{"compound": "Al4PAs3", "space_group": "Amm2, no. 38", "method": "PET-OMAD-S (machine-learned potential)", "conventional cell volume [Å³]": 356.0, "number of formula units Z": 2, "volume per atom [Å³]": 22.25}